First-principles data

When Ti2ZnMgO6 (R3) (temp. 300 K) is calculated with r²SCAN, the wavenumber below which vibrational modes carry 50% of the heat current is 69 1/cm and the wavenumber below which vibrational modes carry 90% of the heat current is 208 1/cm.

We ran r²SCAN on Ca2MgMnSe4 (P2/m) (at 300 K) and found that its wavenumber below which vibrational modes carry 50% of the heat current is 67 1/cm and its wavenumber below which vibrational modes carry 90% of the heat current is 148 1/cm.

When GaPdTeO6 (C2/c) (temp. 300 K) is calculated with r²SCAN, the wavenumber below which vibrational modes carry 50% of the heat current is 78 1/cm and the wavenumber below which vibrational modes carry 90% of the heat current is 178 1/cm.

We ran r²SCAN on BaSF (C2/m) (at 300 K) and found that its wavenumber below which vibrational modes carry 50% of the heat current is 49 1/cm and its wavenumber below which vibrational modes carry 90% of the heat current is 143 1/cm.

We ran r²SCAN on Cu3SbSe4 (P-43m) (at 300 K) and found that its wavenumber below which vibrational modes carry 50% of the heat current is 33 1/cm and its wavenumber below which vibrational modes carry 90% of the heat current is 87 1/cm.

When LaRh2O6 (P-31m) (at 600 K) is calculated with r²SCAN, the wavenumber below which vibrational modes carry 50% of the heat current is 77 1/cm and the wavenumber below which vibrational modes carry 90% of the heat current is 289 1/cm.

When Er2SrS4 (Pnma) (temp. 600 K) is calculated with r²SCAN, the wavenumber below which vibrational modes carry 50% of the heat current is 40 1/cm and the wavenumber below which vibrational modes carry 90% of the heat current is 105 1/cm.

We ran r²SCAN on SnCuLa3S7 (P6_3) (temp. 600 K) and found that its wavenumber below which vibrational modes carry 50% of the heat current is 35 1/cm and its wavenumber below which vibrational modes carry 90% of the heat current is 74 1/cm.

When MnIn2AlS6 (C2/c) (at 300 K) is calculated with r²SCAN, the wavenumber below which vibrational modes carry 50% of the heat current is 30 1/cm and the wavenumber below which vibrational modes carry 90% of the heat current is 78 1/cm.

When Y3ScS6 (R-3) (at 600 K) is calculated with r²SCAN, the wavenumber below which vibrational modes carry 50% of the heat current is 46 1/cm and the wavenumber below which vibrational modes carry 90% of the heat current is 113 1/cm.

We ran r²SCAN+U on RuCoBiO6 (P312) (temp. 600 K) and found that its wavenumber below which vibrational modes carry 50% of the heat current is 69 1/cm and its wavenumber below which vibrational modes carry 90% of the heat current is 306 1/cm.

When Tb2SiO4Se (Pbcm) (temp. 600 K) is calculated with r²SCAN, the wavenumber below which vibrational modes carry 50% of the heat current is 54 1/cm and the wavenumber below which vibrational modes carry 90% of the heat current is 332 1/cm.

When NaAuF4 (I4/mcm) (at 300 K) is calculated with r²SCAN, the wavenumber below which vibrational modes carry 50% of the heat current is 46 1/cm and the wavenumber below which vibrational modes carry 90% of the heat current is 230 1/cm.

We ran r²SCAN+rVV10 on AlScBa2Te5 (Cmc2_1) (temp. 300 K) and found that its wavenumber below which vibrational modes carry 50% of the heat current is 33 1/cm and its wavenumber below which vibrational modes carry 90% of the heat current is 93 1/cm.

We ran r²SCAN+U on MnPO4·H2O (C2/c) (at 300 K) and found that its wavenumber below which vibrational modes carry 50% of the heat current is 84 1/cm and its wavenumber below which vibrational modes carry 90% of the heat current is 210 1/cm.

When AuY3S6 (P-1) (temp. 600 K) is calculated with r²SCAN, the wavenumber below which vibrational modes carry 50% of the heat current is 41 1/cm and the wavenumber below which vibrational modes carry 90% of the heat current is 118 1/cm.

We ran r²SCAN+U on Ba2CoGe2O7 (P-421m) (at 300 K) and found that its wavenumber below which vibrational modes carry 50% of the heat current is 38 1/cm and its wavenumber below which vibrational modes carry 90% of the heat current is 201 1/cm.

We ran r²SCAN on epsilon-TaN (P-62m) (temp. 600 K) and found that its wavenumber below which vibrational modes carry 50% of the heat current is 152 1/cm and its wavenumber below which vibrational modes carry 90% of the heat current is 201 1/cm.

We ran r²SCAN+rVV10 on CaSr2BaSb2O (I4mm) (temp. 300 K) and found that its wavenumber below which vibrational modes carry 50% of the heat current is 42 1/cm and its wavenumber below which vibrational modes carry 90% of the heat current is 130 1/cm.

When Fe2(SO4)3 (R-3) (at 300 K) is calculated with r²SCAN+U, the wavenumber below which vibrational modes carry 50% of the heat current is 59 1/cm.

We ran r²SCAN on Al2ZnSe3S (P1) (temp. 300 K) and found that its wavenumber below which vibrational modes carry 50% of the heat current is 45 1/cm and its wavenumber below which vibrational modes carry 90% of the heat current is 73 1/cm.

When BeAl2S4 (I-42m) (at 600 K) is calculated with r²SCAN, the wavenumber below which vibrational modes carry 50% of the heat current is 79 1/cm and the wavenumber below which vibrational modes carry 90% of the heat current is 177 1/cm.

When Mg2BaSe3 (Immm) (temp. 300 K) is calculated with r²SCAN+rVV10, the wavenumber below which vibrational modes carry 50% of the heat current is 53 1/cm and the wavenumber below which vibrational modes carry 90% of the heat current is 158 1/cm.

When MnBO3 (C2/c) (temp. 300 K) is calculated with r²SCAN+U, the wavenumber below which vibrational modes carry 50% of the heat current is 135 1/cm and the wavenumber below which vibrational modes carry 90% of the heat current is 271 1/cm.